DFT results

* witherite (BaCO3) [Pnma], interstitial Cu: r²SCAN with HSE06 band edges (remark: further charges may be stable) PL FWHM (300 K, hole capture, initial charge -1) 0.74 eV
* C4 Zn1 Zr6 [No. 63]: r²SCAN ε2^inter(3 eV) 12, ε2^inter(5 eV) 8.9